crystal  space group  theory  result
Cu2HgSiS4  Pmn21  HSE  cell volume (Z = 2) 313.0 Å³
gamma-manganese dioxide  C2/m  r²SCAN  unit cell volume (Z = 6) 172.8 Å³; volume per atom 9.600 Å³
potassium tetrachloroplatinate  P4/mmm  GGA-PBEsol  conventional cell volume (7 atoms) 199.7 Å³
rock-salt hafnium nitride  -  GGA-PBE  cell volume V 94.19 Å³; number of atoms in the cell 8; volume per atom 11.77 Å³
CdPdGd  P-62m  r²SCAN  volume of the conventional unit cell (9 atoms) 197.8 Å³; volume per atom 21.98 Å³
Mn₂Na₂PAs  P4mm  GGA-PBE  unit cell volume 114.0 Å³; number of formula units Z 1
Pb₃SnGe₄Si₄  P1  PET-MAD-S 1.6 (machine-learned potential)  volume of the unit cell (Z = 1) 319.5 Å³
Cs2HgTe  Fm-3m  r2SCAN+rVV10  unit cell volume (Z = 4) 694.4 Å³
Be2SiC2  P-4m2  r²SCAN  unit cell volume 40.55 Å³; number of atoms in the cell 5; volume per atom 8.110 Å³
Tc₂TaTi  Fm-3m  r²SCAN  cell volume 245.9 Å³; number of formula units Z 4; volume per atom 15.37 Å³
rhombohedral lithium niobate  R3c  AM05  unit cell volume (hexagonal axes, 30 atoms) 317.7 Å³
Al₂In₄P₃Sb₂As  R3  PET-OMat-S+D3(BJ) (machine-learned potential)  cell volume (hexagonal axes, Z = 3) 965.3 Å³